Simulation summary

According to G0W0 with spin-orbit coupling, Sr2MgTeO6 in No. 148 has a calculated Eg of 5.64 eV.
At the LDA (VWN) level, YIrAl2 in No. 63 shows a calculated Eg of 0.00 eV.
According to DFT-HSE06, PbSnHg2Se4 in No. 160 has a calculated Eg of 0.00 eV.
At the r2SCAN0 level, α-B in R-3m (+0.75% uniaxial strain along [11-20]) shows a calculated Eg of 2.84 eV. In experiments on unstrained B (phase not stated), the band gap is 1.6 eV (298 K, indirect).
At the DFT-HSE06 level, Bi14O16(SeO4)5 in No. 5 shows a calculated Eg of 3.86 eV.
At the DFT-r2SCAN level, In2AlGaAs2Sb2 in No. 6 shows a calculated Eg of 0.27 eV.
At the DFT-HSE06 level, Pb4Zr3TiO12 in I4mm shows a calculated Eg of 3.27 eV.
At the DFT-HSE06 level, a (11-20)-oriented film of Rb4BeP2 (about 9 Å thick (on the ordered crystal's own axes), with Mg for the outermost Be) shows a calculated Eg of 0.82 eV.